crystal; functional; result
rhombohedral Zr₃O(0001) on face-centered cubic rhodium(111); r2SCAN+rVV10; "interfacial work of separation 5.87 J m⁻²; shortest nearest-neighbor distance across the interface 2.48 Å; CPD -0.71 eV"
P-3m1 Ge2As2Te5(0001) on R3m MoS2(0001); r2SCAN+rVV10; "interfacial work of separation 0.288 J m⁻²; shortest nearest-neighbor distance across the interface 3.58 Å; interface dipole Δ -0.148 eV"